SrPd₂SnAs [P4/nmm, tetragonal], neutral arsenic vacancy defect, 30-atom host supercell
functional: r²SCAN
density of states within about 0.4 eV of the Fermi level: 0.455 states/eV per atom